Computed values

Within TM, MgPt₂Ga [P4/mmm, No. 123] is found to have a cell volume (Z = 1) of 58.91 Å³ and a volume per atom of 14.73 Å³. Within OFR2, Ti₂ZrC [P6₃/mmc, No. 194] is found to have a volume of the unit cell (Z = 2) of 123.1 Å³. Cs₂CdTe₂ [Ibam, No. 72] was studied in DFT-HSE06, where its unit cell volume equals 932.6 Å³ and its number of atoms in the cell equals 20. ZrRuSiN [R3m, No. 160] was studied in WC, where its unit cell volume (hexagonal axes) equals 169.4 Å³, its number of atoms in the cell equals 12 and its volume per atom equals 14.12 Å³. Within DFT-r2SCAN, Ba₂CuPdO₄ [Amm2, No. 38] is found to have a volume of the conventional unit cell (16 atoms) of 270.6 Å³. Within DFT-r2SCAN, BaHf₁₅O₃₁ [P1, No. 1] is found to have a conventional cell volume (Z = 1) of 544.7 Å³. SrCu₁₀O₆ [C2, No. 5] was studied in r2SCAN+U, where its unit-cell volume equals 1426 Å³ and its number of formula units Z equals 6. Within DFT-PBEsol, Yb₄SiSe₃ [P2/c, No. 13] is found to have a unit-cell volume of 376.5 Å³, a number of atoms in the cell of 16 and a volume per atom of 23.53 Å³. Within DFT-PBEsol, Cd₇S₅SeTe [R3m, No. 160] is found to have a unit cell volume (hexagonal axes, Z = 3) of 886.7 Å³. Within r2SCAN+rVV10, Li3AgGe [P63/mmc] is found to have a cell volume V (Z = 2) of 170.0 Å³ and a volume per atom of 17.00 Å³. Fe₂CoCu [Pmmm, No. 47] was studied in DFT-PBEsol, where its unit-cell volume (Z = 1) equals 43.89 Å³ and its volume per atom equals 10.97 Å³. AgCu₃S₂ [R3̄m, No. 166] was studied in PET-OMAD-S (machine-learned potential), where its unit cell volume (hexagonal axes, Z = 3) equals 275.6 Å³. Within SevenNet-0 (machine-learned potential), Mg2CdHg2S2Te3 [Cm] is found to have a unit-cell volume (20 atoms) of 623.9 Å³. Within PBEsol+D3(BJ), RbBrF₂ [R3̄m, No. 166] is found to have a cell volume (hexagonal axes) of 309.5 Å³, a number of formula units Z of 3 and a volume per atom of 25.79 Å³. Within DFT-PBEsol, wurtzite mercury telluride [P6₃mc, No. 186] is found to have a volume of the unit cell (4 atoms) of 138.6 Å³. SnHfO₄ [Cmmm, No. 65] was studied in AM05, where its cell volume (Z = 2) equals 149.2 Å³ and its volume per atom equals 12.43 Å³.